r²SCAN gives Sc₂MnNi₉ [No. 123] a single-crystal elastic constant C11 of 243 GPa, a single-crystal elastic constant C12 of 126 GPa, a single-crystal elastic constant C13 of 131 GPa, a single-crystal elastic constant C33 of 241 GPa, a single-crystal elastic constant C44 of 113 GPa and a single-crystal elastic constant C66 of 111 GPa.